Simulation summary

According to DFT (PBEsol), Ta2Ni5Pd5 in No. 47 has a unit-cell volume of 158.8 Å³ and a number of formula units Z of 1.

According to DFT (PBEsol), 3C-metallic silver has a conventional cell volume (4 atoms) of 66.47 Å³ and a volume per atom of 16.62 Å³.

According to DFT (r2SCAN), Hf5Se4 in I4/m has a unit cell volume (Z = 2) of 381.3 Å³.

According to HSE03, AgZnGa in P3m1 has a unit-cell volume of 50.50 Å³, a number of formula units Z of 1 and a volume per atom of 16.83 Å³.

According to DFT-LDA, Mg2ZnO3 in No. 156 has a volume of the conventional unit cell (12 atoms) of 138.8 Å³.

According to DFT (r2SCAN), Sc2ZnN in No. 63 has a volume of the unit cell (16 atoms) of 240.8 Å³.

At the DFT (r2SCAN) level, Mg24HgZn7O32 in Pm-3m shows a cell volume V of 615.0 Å³ and a number of atoms in the cell of 64.

According to DFT (PBEsol), Be12Ta in No. 139 has a unit cell volume (26 atoms) of 221.8 Å³ and a volume per atom of 8.530 Å³.

At the DFT (r2SCAN) level, Ce2NHCl2 in No. 72 shows a cell volume of 463.2 Å³ and a number of formula units Z of 4.

At the DFT (PBEsol) level, BaAgNiAl5 in No. 44 shows a unit cell volume (Z = 2) of 305.1 Å³.

According to DFT-LDA, rocksalt hafnium(IV) carbide has a unit-cell volume (Z = 4) of 95.96 Å³.

At the DFT (r2SCAN) level, ordered Hf2In0.5Ga0.5 in No. 12 (remark: doubtful: it relaxed to a cell whose proportions differ from the given one's by over 8%) shows a unit cell volume of 249.8 Å³ and a number of atoms in the cell of 12.

According to hybrid DFT (HSE06), MgPtAu2O4 in No. 10 has a cell volume (Z = 1) of 102.0 Å³ and a volume per atom of 12.75 Å³.

At the DFT (PBEsol) level, β-molybdenum digermanide in No. 139 shows a cell volume V of 88.84 Å³ and a number of formula units Z of 2.

According to DFT (r2SCAN), Sc3Hf3N5 in No. 8 has a volume of the unit cell of 276.5 Å³ and a number of atoms in the cell of 22.

According to DFT (PBE), SiSn in P3m1 has a cell volume of 225.2 Å³ and a number of formula units Z of 4.

At the AM05 level, PbZnH4 in No. 123 (remark: doubtful: it relaxed to a cell whose proportions differ from the given one's by over 8%) shows a unit cell volume of 63.02 Å³ and a number of formula units Z of 1.

According to DFT (r2SCAN), Na2AgPdF6 in No. 1 has a cell volume V (Z = 1) of 141.6 Å³ and a volume per atom of 14.16 Å³.

At the r2SCAN+rVV10 level, La2NiVO6 in P63/mmc shows a unit cell volume of 246.2 Å³ and a number of atoms in the cell of 20.

According to r2SCAN+U+rVV10, Ag3Mn2Cl8 in No. 12 has a cell volume (Z = 2) of 589.4 Å³.

At the rVV10 level, SrMn2O8 in No. 164 shows a unit-cell volume of 169.4 Å³, a number of formula units Z of 1 and a volume per atom of 15.40 Å³.

At the r2SCAN+rVV10 level, Sc2SnPo4 in No. 12 shows a unit-cell volume of 474.7 Å³ and a number of atoms in the cell of 14.

According to vdW-DF2, linnaeite (cobalt(II,III) sulfide) has a volume of the conventional unit cell of 922.3 Å³, a number of atoms in the cell of 56 and a volume per atom of 16.47 Å³.

According to r2SCAN+D3(BJ), TaBSe in R-3m has a conventional cell volume (hexagonal axes) of 268.4 Å³, a number of formula units Z of 6 and a volume per atom of 14.91 Å³.